melt-quenched amorphous silicon boron oxynitride (B/(Si+B) = 0.39, N/(N+O) = 0.32) by r2SCAN+rVV10 (remark: a learned potential made the glass) → density 2.302 g cm⁻³, E-modulus 89.445 GPa, average cation coordination 3.570, average bond distance 1.583 Å, ΔEf -2.133 eV/atom
MgGa2GeN4 in I-42m by r2SCAN meta-GGA → electron density-of-states effective mass 0.21 mₑ, NC (300 K) 2.4e+18 per cm³, energy separation to the next conduction band 1.14 eV, effective mass of holes 1.1 mₑ, hole density-of-states effective mass 1.9 mₑ, hole effective density of states (Nv) at 300 K 6.4e+19 per cm³